Calculated properties

| formula | space group | theory | result |
|---|---|---|---|
| Fe4Co | R-3m | r²SCAN | mean Bader charge (Fe) 0.07 e; mean Bader charge (Co) -0.27 e |
| Ni3Tb2B6 | Cmmm | r²SCAN | mean Bader charge (Tb) 1.70 e; mean Bader charge (Ni) -0.12 e; mean Bader charge (B) -0.51 e |
| C5H6LiN3O3 | P2_1/c | r2SCAN+rVV10 | mean Bader charge (Li) 0.91 e; mean Bader charge (C) 0.91 e; mean Bader charge (O) -1.30 e; mean Bader charge (N) -1.31 e; mean Bader charge (H) 0.40 e |
| HfU2Tl2Te6 | C2/m | r2SCAN+rVV10 | mean Bader charge (Tl) 0.50 e; mean Bader charge (U) 1.67 e; mean Bader charge (Hf) 1.82 e; mean Bader charge (Te) -1.03 e |
| Al2TlKCl8 | R-3 | r2SCAN+rVV10 | mean Bader charge (K) 0.89 e; mean Bader charge (Tl) 0.82 e; mean Bader charge (Al) 2.46 e; mean Bader charge (Cl) -0.83 e |
| TlAlCr2O8 | C2/m | r²SCAN | mean Bader charge (Tl) 0.92 e; mean Bader charge (Al) 2.61 e; mean Bader charge (Cr) 2.22 e; mean Bader charge (O) -1.00 e |
| Ga6V5Nb | P2/m | r²SCAN | mean Bader charge (Nb) 0.49 e; mean Bader charge (V) 0.68 e; mean Bader charge (Ga) -0.65 e |
| HfSrP2 | R3m | r²SCAN | mean Bader charge (Sr) 1.39 e; mean Bader charge (Hf) 1.98 e; mean Bader charge (P) -1.69 e |
| MnYSi | Pnma | r²SCAN | mean Bader charge (Y) 1.57 e; mean Bader charge (Mn) 0.13 e; mean Bader charge (Si) -1.70 e |
| Pd3Ag2Te8 | C2/m | r2SCAN+rVV10 | mean Bader charge (Ag) 0.14 e; mean Bader charge (Pd) -0.13 e; mean Bader charge (Te) 0.02 e |
| Ba3Ca2Au4Zn2 | P-3m1 | r²SCAN | mean Bader charge (Ba) 1.26 e; mean Bader charge (Ca) 1.27 e; mean Bader charge (Au) -1.53 e; mean Bader charge (Zn) -0.10 e |
| La4Sb3Te | I4/mmm | r2SCAN+rVV10 | mean Bader charge (La) 1.58 e; mean Bader charge (Sb) -1.65 e; mean Bader charge (Te) -1.36 e |
| Au2MgBa | Pnma | r²SCAN | mean Bader charge (Ba) 1.32 e; mean Bader charge (Mg) 1.49 e; mean Bader charge (Au) -1.41 e |
| In3Zr12Sb | Pmmm | r²SCAN | mean Bader charge (Zr) 0.54 e; mean Bader charge (In) -1.59 e; mean Bader charge (Sb) -1.71 e |
| ZnLa6Si2 | Immm | r²SCAN | mean Bader charge (La) 0.81 e; mean Bader charge (Zn) -1.68 e; mean Bader charge (Si) -1.58 e |
| RhMg3Y4 | P4/mmm | r²SCAN | mean Bader charge (Y) 1.15 e; mean Bader charge (Mg) -0.74 e; mean Bader charge (Rh) -2.37 e |
| BaMg5Ag2 | Immm | r²SCAN | mean Bader charge (Ba) 1.18 e; mean Bader charge (Mg) 1.00 e; mean Bader charge (Ag) -3.08 e |
| ZrInTe | P4/nmm | r²SCAN | mean Bader charge (In) -0.44 e; mean Bader charge (Zr) 1.46 e; mean Bader charge (Te) -1.01 e |
| Al3Fe4Cr | P4/mmm | r²SCAN | mean Bader charge (Cr) 0.34 e; mean Bader charge (Fe) -1.22 e; mean Bader charge (Al) 1.51 e |
| Sn3YBa4O12 | Im-3m | r²SCAN | mean Bader charge (Ba) 1.59 e; mean Bader charge (Y) 2.21 e; mean Bader charge (Sn) 2.56 e; mean Bader charge (O) -1.35 e |
| UNa2F6 | P-3 | r2SCAN+U | mean Bader charge (Na) 0.91 e; mean Bader charge (U) 2.90 e; mean Bader charge (F) -0.79 e |
| Al2Zn5Ti4 | P2/m | r²SCAN | mean Bader charge (Ti) 0.99 e; mean Bader charge (Zn) -0.68 e; mean Bader charge (Al) -0.27 e |
| ZnNa2GeBr6 | R3 | r2SCAN+rVV10 | mean Bader charge (Na) 0.88 e; mean Bader charge (Zn) 1.02 e; mean Bader charge (Ge) 0.99 e; mean Bader charge (Br) -0.63 e |
| Ir12Ru3Co | P4/mmm | r²SCAN | mean Bader charge (Co) 0.60 e; mean Bader charge (Ru) 0.38 e; mean Bader charge (Ir) -0.15 e |
| Ra3Yb4O9 | R32 | r²SCAN | mean Bader charge (Ra) 1.56 e; mean Bader charge (Yb) 2.08 e; mean Bader charge (O) -1.45 e |
| Al4Hf2C5 | R-3m | r²SCAN | mean Bader charge (Hf) 2.10 e; mean Bader charge (Al) 2.37 e; mean Bader charge (C) -2.74 e |
| FeYF6 | R-3 | r2SCAN+U | mean Bader charge (Y) 2.44 e; mean Bader charge (Fe) 2.19 e; mean Bader charge (F) -0.77 e |
| Ca2IBr3 | P-3m1 | r2SCAN+rVV10 | mean Bader charge (Ca) 1.55 e; mean Bader charge (I) -0.74 e; mean Bader charge (Br) -0.79 e |
| Ga2AgCa3 | Cmmm | r²SCAN | mean Bader charge (Ca) 1.32 e; mean Bader charge (Ag) -1.28 e; mean Bader charge (Ga) -1.33 e |
| Ga3V7 | C2/m | r²SCAN | mean Bader charge (V) 0.42 e; mean Bader charge (Ga) -0.99 e |
| RhBr3 | C2/m | r2SCAN+rVV10 | mean Bader charge (Rh) 0.71 e; mean Bader charge (Br) -0.24 e |
| Pd2AsO4 | P-1 | r²SCAN | mean Bader charge (Pd) 1.08 e; mean Bader charge (As) 1.79 e; mean Bader charge (O) -0.99 e |